NaCuTe (space group P63/mmc)
functional: r2SCAN+rVV10
B_0: 39 GPa

monoclinic Y3PO3 (space group C2/m, #12)
functional: r2SCAN + SOC
900 K thermoelectric power (TEP) without doping: 829 μV K⁻¹

ThGeS (space group I4/mmm)
functional: r²SCAN
plasma energy ħω_p: 4.44 eV
root mean square (RMS) electron velocity on the Fermi surface: 8.57 ×10⁵ m/s
product of electrical resistivity ρ and carrier mean free path λ: 22.8 ×10⁻¹⁶ Ω m²
smallest intraband plasma frequency: 1.24 eV
plasma frequency along the direction where it is highest: 5.36 eV
product of bulk resistivity and mean free path (ρ_0λ) along the optimal axis: 15.8 ×10⁻¹⁶ Ω m²

Mg4RhPt2Au (space group R-3m)
functional: r²SCAN
DOS at the Fermi level (SOC included): 0.47 per eV per atom